Computed values

compound & symmetry & case & method & deepest defect transition level, from the nearer of the VBM and CBM [eV] \\
\hline
In6MoO12 & R-3 & interstitial Se & r²SCAN, against HSE06's band edges & 1.43 \\